{"formula": "Sr3TiGeO7", "sg": "I4mm, No. 107", "case": "fixed Sr3TiSnO7 cell", "xc": "HSEsol", "calculated band gap [eV]": 3.25}
{"formula": "CsIrS2", "sg": "P63/mmc, No. 194", "xc": "DFT-LDA", "calculated band gap [eV]": 1.13}
{"formula": "SrInS2Cl", "sg": "C2/m, No. 12", "xc": "DD-r²SCANH", "calculated band gap [eV]": 3.68}
{"formula": "Rb3CoF6", "sg": "C2/m", "xc": "HSE06 hybrid DFT", "calculated band gap [eV]": 4.19}